Simulation summary

* InLaSe3 (#11): GGA-PBEsol mean bond length between the La site and its 6 nearest neighbours 2.994 angstrom